Calculated properties

YMgO4B in Pnma was studied in r2SCAN, where its vibrational contribution to the entropy at 50 K equals 6.3 J/(mol K), its vibrational contribution to the entropy at 100 K equals 26.6 J/(mol K), its vibrational contribution to the entropy at 200 K equals 74.9 J/(mol K), its vibrational contribution to the entropy at 298 K equals 116.9 J/(mol K), its vibrational contribution to the entropy at 600 K equals 212.8 J/(mol K) and its vibrational contribution to the entropy at 1000 K equals 294.7 J/(mol K).